DFT results

r2SCAN+U run on trigonal Co8O9 (space group P3m1, No. 156) finished: volume of the conventional unit cell (17 atoms) = 193.3 Å³, volume per atom = 11.37 Å³
rVV10 run on tetragonal C3H9In (space group P42/n, No. 86) finished: volume of the conventional unit cell (104 atoms) = 1029 Å³